First-principles data

1. BaCa₂RhO₅ (Immm, #71): r2SCAN rms displacement at 298 K (Rh, a) 0.048 Å, rms displacement at 298 K (Rh, b) 0.057 Å, rms displacement at 298 K (Rh, c) 0.054 Å, rms displacement at 298 K (O, a) 0.090 Å, rms displacement at 298 K (O, b) 0.097 Å, rms displacement at 298 K (O, c) 0.083 Å
2. ScCuIn₂ (I4/mmm, #139): r2SCAN bulk modulus 81 GPa
3. BaCO₃ (100) on top of RbLuSe₂ (101̄4): r2SCAN+rVV10 with HSE06 band edges valence offset (film less substrate) -2.80 eV, conduction offset (film less substrate) 0.81 eV
4. RbPbCo₂Br₈ (R3̄, #148): HSE06 theoretical least direct gap 0.26 eV
5. ScSeH (P6̄m2, #187): MS2 mean electron effective mass 0.30 m_e
6. CaSn2O5 (P-1): r2SCAN gap slope with pressure 48.1 meV/GPa, theoretical gap slope with log volume -7.05 eV, theoretical least direct gap slope with log volume -7.53 eV, hydrostatic bulk modulus 147 GPa
7. AlGaN₂ (100) [wurtzite (11-20)] contacted by YIr₂ (100): r2SCAN+rVV10 with HSE06 band edges (remark: this method failed a lab check: a barrier's change between two metals on one substrate) electron barrier 2.12 eV, hole barrier 2.27 eV
8. La₃Pd₈Au (R3m, #160): r2SCAN states at the Fermi level 0.30 per eV per atom
9. SrY2Te4 (Pnma): r2SCAN+rVV10 mean Bader charge (Sr) 1.51 e, mean Bader charge (Y) 1.87 e, mean Bader charge (Te) -1.31 e
10. Sr₂AlGeP (P2₁/m, #11): r2SCAN+rVV10 formation energy -0.87 eV/atom
11. Cd2SeTe (I-42d): PBEsol density 5.776 g/cm³, mean distance to the nearest neighbour 2.684 Å, lattice constant a 6.286 Å, lattice constant c 12.55 Å, mean distance from Cd to its 4 nearest neighbours 2.723 Å
12. Fr₂K₃H₅ (C2/m, #12): r2SCAN+rVV10 volume 26.7 Å³/atom
13. SrTiP2O8 (P-3m1): WC (remark: doubtful: it includes the strain energy of another functional's geometry) formation energy -2.70 eV/atom
14. YTa₃N₆ (P2₁/m, #11): r2SCAN + spin-orbit coupling (remark: The undoped crystal's own electrons and holes change the coefficient by 10 μV/K or more up to 10¹⁹ per cm³ at 900 K, and the second set's often at heavier doping and lower temperature too. Those values hang on the gap, and on giving electrons and holes the same relaxation time. r2SCAN usually makes a gap too narrow. HSE06 gives these bands a gap of 1.29 eV) undoped conductivity over relaxation time (600 K) 0.0022 ×10¹⁸ per Ω m s, undoped conductivity over relaxation time (900 K) 0.056 ×10¹⁸ per Ω m s
15. Ca₆SeS₅ (C2/m, #12): r2SCAN (remark: without LO-TO splitting) highest zone-center phonon frequency 276 cm-1
16. Mg2ScNbN4 (P2/m): r2SCAN elastic constant (C46) -42.0 GPa
17. hexagonal perovskite BaNiO₃(202̄1) surface, terminated by half a plane of Ni, with O beneath: r2SCAN+U tensile surface stress averaged over directions 1.1 N/m
18. B1 BaS: r2SCAN+rVV10 mean Bader basin volume (Ba) 27.8 Å³, mean Bader basin volume (S) 37.5 Å³
19. FrTaTeO6 (P312): r2SCAN formation energy -2.04 eV/atom
20. Ba₂ZnBiP (P2₁/m, #11), temp. 300 K: r2SCAN+rVV10 median free path (heat carriers) 23 nm, median speed (heat carriers) 1.5 km/s, median lifetime (heat carriers) 14 ps
21. a-NiSiN (atomic ratio Ni:Si:N = 51:21:28): r2SCAN (remark: a learned potential made the glass; the alloy has partly unmixed) density 6.18 g/cm³
22. GeAsP (P1, #1): r2SCAN+rVV10 hole density of states mass 0.71 m_e, effective density of valence states at 300 K 1.5e+19 per cm³, distance to the next valence band 1.05 eV
23. Tl3AgBe2F8 (P-3m1): r2SCAN electrons per atom (filled shells, Tl 6s) 1.8, band centre from the valence band top (filled shells, Tl 6s) -1.99 eV, electrons per atom (filled shells, Tl 6p) 0.4, band centre from the valence band top (filled shells, Tl 6p) -3.37 eV, electrons per atom (filled shells, Ag 4d) 9.9, band centre from the valence band top (filled shells, Ag 4d) -0.54 eV
24. Zr (0001) on top of FeCo (110): r2SCAN+rVV10 work of separation 4.34 J/m², shortest distance across 2.49 Å, contact potential -0.63 eV